DFT results

[hybrid DFT (HSE06)] rhombohedral yttrium oxide fluoride, vacancy-assisted diffusion of substitutional titanium on yttrium sites, charge state -2 (remark: In r2SCAN the search met a form with two or more host atoms on other elements' sites, 2.3 eV under the path's top; The lowest form's or the saddle's largest moves, in the smaller cell and then in HSE06, add up to over 0.8 Å, so HSE06's value is less sure): migration barrier in the (0 0 1) plane = 3.25 eV
[DFT (r2SCAN)] zincblende gallium monoarsenide, titanium diffusing interstitially, charge state +1, unpaired electrons: 3: ΔEm for three-dimensional migration = 1.54 eV
[hybrid DFT (HSE06)] monoclinic zirconium(IV) oxide, platinum diffusing interstitially, charge state +2: migration barrier along [1 0 1] = 3.75 eV
[hybrid DFT (HSE06)] zincblende gallium monophosphide, bromine diffusing interstitially, charge state -1 (remark: The lowest form's or the saddle's largest moves, in the smaller cell and then in HSE06, add up to over 0.8 Å, so HSE06's value is less sure): ΔEm for 3D migration = 1.02 eV
[DFT (r2SCAN)] ordered crystalline indium gallium zinc oxide, calcium diffusing interstitially, charge state +2: migration barrier along [0 1 0] = 1.50 eV, upper-bound migration energy Em parallel to the (1 0 -1) plane = 1.79 eV, Em (3D, upper bound) = 2.01 eV
[hybrid DFT (HSE06)] Cu2O [Pn-3m], Ge migration by the interstitial mechanism, cuprite, charge +2: ΔEm for 3D migration = 0.38 eV
[DFT (r2SCAN)] BAs [F-43m], Co migration by the interstitial mechanism, zinc-blende, charge 0, unpaired electrons: 1: ΔEm for 3D migration = 1.44 eV
[RPA+ on HSE06's orbitals] zincblende zinc telluride, cobalt diffusing interstitially, charge state +1, unpaired electrons: 2 (remark: The search reached its limit of time before it had tried every likely hop, so a lower path is likelier than usual; this method missed its lab check): ΔEm for three-dimensional migration = 0.32 eV
[DFT (r2SCAN)] zincblende aluminium arsenide, ruthenium diffusing interstitially, charge state 0, unpaired electrons: 2: ΔEm for 3D migration = 1.48 eV
[hybrid DFT (HSE06)] Si, Mg migration by the interstitial mechanism, diamond-cubic, charge +2: ΔEm for three-dimensional migration = 1.07 eV
[DFT (r2SCAN)] ordered zincblende SiGe, chromium diffusing interstitially, charge state +1, unpaired electrons: 5: ΔEm for 3D migration = 0.62 eV
[DFT (r2SCAN)] bcc wolfram, vacancy-assisted diffusion of substitutional zirconium on tungsten sites: ΔEm for 3D migration = 1.94 eV, maximum saddle-point energy of jumps in which the solute moves = 0.93 eV, activation energy for diffusion = 5.36 eV, formation energy of a vacancy = 3.67 eV, impurity-vacancy binding energy (positive for attraction) = 0.26 eV; vs experiment: W (Im-3m): activation energy of diffusion 3.3 eV (for Zr)
[DFT (r2SCAN)] fcc aluminium, vacancy-assisted diffusion of substitutional gold on aluminum sites: ΔEm for 3D migration = 0.71 eV, maximum saddle-point energy of jumps in which the solute moves = 0.58 eV, activation energy for diffusion = 1.29 eV, formation energy of a vacancy = 0.79 eV, impurity-vacancy binding energy (positive for attraction) = 0.21 eV; vs experiment: Al (Fm-3m): activation energy of diffusion 116 kJ/mol (for Au, dilute)
[DFT (r2SCAN)] bixbyite yttrium sesquioxide, tungsten diffusing interstitially, charge state +6 (remark: In r2SCAN a form with the displaced host atom further from the guest, or the host further rearranged, lies up to 0.9 eV below the lowest compact form): ΔEm for 3D migration = 2.08 eV
[hybrid DFT (HSE06)] LiTaO3, Cl migration by the interstitial mechanism, rhombohedral, charge +1 (remark: this method missed its lab check): ΔEm for three-dimensional migration = 0.96 eV
[DFT (r2SCAN)] InGaAs2 [P-4m2], O migration by the interstitial mechanism, ordered zinc-blende, charge 0: migration barrier in the (0 0 1) plane = 1.51 eV, Em (3D, upper bound) = 2.14 eV
[DFT (r2SCAN)] corundum aluminum(III) oxide, hafnium diffusing interstitially, charge state +4 (remark: 1 of the search's elastic bands or relaxations gave no result, which could hide a lower path; this method missed its lab check): ΔEm for three-dimensional migration = 4.30 eV
[HSE06 on a learned potential's paths] orthorhombic lanthanum indium oxide, vacancy-mediated oxygen self-diffusion, ion charge: -2, path: the easiest: diffusion barrier = 0.47 eV
[hybrid DFT (HSE06)] wurtzite zinc monoxide, vacancy-assisted diffusion of substitutional sulfur on oxygen sites, charge state 0 (remark: In r2SCAN, at the highest saddle, a mostly filled level lies 0.18 eV above the host's conduction edge, so with that method's gap the defect may not hold this charge there): migration barrier in the (0 0 1) plane = 2.92 eV, maximum saddle-point energy of jumps in which the solute moves = 2.39 eV
[r2SCAN+rVV10 on a learned potential's paths] Ag2HgSnSe4 [Pmn21], Ag migration by the interstitial mechanism, path: the easiest: diffusion barrier = 0.19 eV
[RPA+ on HSE06's orbitals] 4H-carborundum, palladium diffusing interstitially, charge state 0 (remark: this method missed its lab check): migration barrier in the (0 0 1) plane = 0.88 eV
[DFT (r2SCAN)] diamond-cubic carbon, boron diffusing interstitially, charge state +1: ΔEm for 3D migration = 0.80 eV
[hybrid DFT (HSE06)] zincblende zinc monoselenide, nitrogen diffusing interstitially, charge state +1, unpaired electrons: 2 (remark: If the spin changes on the way, to 0 unpaired electrons, the barrier in r2SCAN could be as low as 0.99 eV; If the spin changes on the way, to 0 unpaired electrons, the barrier in HSE06 could be as low as 1.06 eV; In r2SCAN, in the smaller cell, this record's own spin lies at only 0.99 eV at the highest saddle of the path with 0 unpaired electrons; this method missed its lab check): ΔEm for three-dimensional migration = 1.35 eV
[DFT (r2SCAN)] wurtzite beryllium monoxide, fluorine diffusing interstitially, charge state +1 (remark: At the highest saddle the closed shell isn't the lowest electronic state): ΔEm for 3D migration = 2.26 eV